Cd3SSeTe (space group No. 44) | PET-OMAD-S (machine-learned potential) | cell volume V (12 atoms) 346.0 Å³
K2Hg3Sn2S8 (space group Aea2) | r2SCAN | cell volume V (Z = 4) 1697 Å³
Sr3NiIn3 (space group C2/m) | r2SCAN | cell volume V (28 atoms) 856.5 Å³
AlCsSTe (space group No. 25) | PBEsol | cell volume V 139.4 Å³ | number of atoms in the cell 4
PbO (space group P4/nmm) | rev-vdW-DF2 | cell volume V (Z = 2) 75.34 Å³
BiZnSrH (space group No. 156) | r2SCAN | cell volume V 90.04 Å³ | number of formula units Z 1 | volume per atom 22.51 Å³
Zr3Cu2Tl2S8 (space group No. 12) | r2SCAN | cell volume V (Z = 2) 679.2 Å³ | volume per atom 22.64 Å³
TeSeMoO9 (space group Amm2) | PBE | cell volume V 321.5 Å³ | number of formula units Z 2